First-principles data

hexagonal Ba3Ru2TaO9 (P6_3/mmc) by DFT-r2SCAN -> log moment slope with log volume 0.08, hydrostatic bulk modulus 153 GPa
monoclinic RbBaScSi3O9 (P2_1/c), P replacing Si (P_Si), Wyck. 4e, frac. coords 0.37 0.74 0.06, defect's lowest-energy growth limit by r2SCAN with HSE06 band edges -> formation energy with Fermi level in mid gap -0.01 eV
rhombohedral Mg7NiMn6O14 (R-3) by r2SCAN+U -> energy of formation -2.44 eV per atom
rhombohedral MnZnTi2O6 (R3), Al replacing Zn (Al_Zn), 1 out of 4 by optPBE-vdW -> net spin moment of the cell 19 μB, largest spin moment on one atom 4.294 μB
wurtz-stannite Cu2CdSiSe4, uniaxial strain ε = -1% along [100] by DFT-HSE06 -> lowest optical phonon at the zone centre (negative if imaginary) 43.52 cm⁻¹
Cu3FeS4 (P-43m) by PBEsol+DMFT -> largest lasting moment of a d shell in the paramagnet 2.180 μB, largest instantaneous moment of a d shell 2.583 μB
BaCo2O3 (I41/amd) by DFT-r2SCAN -> largest altermagnetic splitting 0.26 eV, mean altermagnetic splitting 0.040 eV
Ba2CaF8 (Cm) by DFT-r2SCAN -> net moment 0.18 μB per atom
rhombohedral Sr3Sc4O9 (R3) by DFT-r2SCAN -> elastic constant (C15) -0.1 GPa
monoclinic BaAg2SiSe2S2 (C2) by r2SCAN+rVV10 and r2SCAN -> mean longitudinal polar phonon 21 meV
monoclinic Hf2CoSn (P2_1/m), (100) slab, 5.4 Å slab by DFT-HSE06 (remark: doubtful: it includes the strain energy of another functional's geometry) -> surface energy 1.41 J/m²
orthorhombic La2Ni9Al (Cmmm) by r2SCAN with spin–orbit coupling -> magnetic anisotropy constant 0.12 MJ/m³, magnetic anisotropy energy 0.041 meV per magnetic atom, spin magnetisation 0.12 T
monoclinic Y4GaTeS2 (P2/m) by DFT-r2SCAN -> colour CIELAB (L*) 67, colour CIELAB (a*) 4, colour CIELAB (b*) 7, colour CIELAB (C*) 8
orthorhombic AgCd2GaS4 (Pmn2_1) by DFT-r2SCAN -> mean linear thermal expansion (100 K) 2.5 ppm/K, mean linear thermal expansion (200 K) 5.7 ppm/K, mean linear thermal expansion (300 K) 6.8 ppm/K, mean linear thermal expansion (400 K) 7.2 ppm/K, mean linear thermal expansion (500 K) 7.4 ppm/K, mean linear thermal expansion (700 K) 7.6 ppm/K
monoclinic Cu2Al2SeS3 (C2), vacant Cu site (Va_Cu), in the growth limit that most favours this defect by r2SCAN with HSE06 band edges -> formation energy with Fermi level in mid gap -0.40 eV
orthorhombic Sc2TaAsO8 (Cmmm) by HISS (remark: without LO-TO splitting) -> top optical phonon 876 cm⁻¹
orthorhombic Sr5Si2P6 (Pbam) by DFT-r2SCAN -> density 3.47 g/cm³, energy above competing phases 63 meV/atom, cohesive energy 4.03 eV/atom
orthorhombic Fe(NH3)2PO4 (Pnma) by DFT-HSE06 -> sizes of the largest moments within atomic spheres (Fe) 4.06 μB
rhombohedral MgHg3S4 (R3m) by GAM -> energy of formation -0.23 eV per atom
tetragonal CaLa3Zn2 (P4/mmm) by DFT-r2SCAN -> elastic constant (C11) 58.9 GPa, elastic constant (C12) 26.8 GPa, elastic constant (C13) 20.7 GPa, elastic constant (C33) 34.1 GPa, elastic constant (C44) 23.6 GPa, elastic constant (C66) 27.5 GPa
tetragonal Ba2Sc2O5 (P4/mmm), (001) slab by DFT-PBEsol -> surface energy 0.73 J/m²
K2Ga2Sb2O7 (P-3m1) by DFT-r2SCAN -> bulk over shear modulus 2.22, longitudinal sound speed 4.39 km/s, transverse sound speed 2.33 km/s, mean sound speed 2.61 km/s, Debye temperature 295 K, minimum lattice thermal conductivity 0.73 W/(m K)
orthorhombic La2WN4 (Fddd) by DFT-r2SCAN -> rms displacement along one axis at 0 K (La) 0.034 Å, rms displacement along one axis at 0 K (W) 0.028 Å, rms displacement along one axis at 0 K (N) 0.059 Å
trigonal YCuTe2 (P3m1), I replacing Te (I_Te), Wyckoff 1b, x = 1/3, y = 2/3, z = 0.75, at the chemical potential limit most favourable to the defect by r2SCAN+rVV10 with HSE06 band edges -> formation energy with Fermi level in mid gap 1.02 eV